formula & space group & functional & remark & energy of formation [eV per atom] & observed \\
\hline
Li2PdF6 & Pnnm & r²SCAN+rVV10 & - & -2.32 & - \\
antiperovskite Mg3SbN & - & r²SCAN & - & -0.76 & - \\
Li11O4(PO4) & P-42m & r²SCAN & - & -2.06 & - \\
CrS & P4/nmm & r²SCANh & - & -0.88 & CrS (phase not stated): formation enthalpy = -155.7 kJ/mol (298 K) \\
RuRh3 & Pm-3m & optB86b-vdW & - & 0.04 & - \\
IrCu3 & R-3m & LDA & doubtful: it includes the strain energy of another functional's geometry & 0.12 & - \\
Li4MgWO6 & C2 & r²SCANh & - & -2.48 & - \\
Cs2BeMn2Se4 & P42/nnm & r²SCAN & - & -1.17 & - \\